crystal & symmetry & functional & remark & longitudinal wave velocity [km/s] & κ$_{min}$ [W/m-K] \\
\hline
ZnAu$_4$Sc$_2$Y & R$\bar{3}$m & r2SCAN & metallic, and in good metals electrons carry most of the heat & 3.34 & 0.47 \\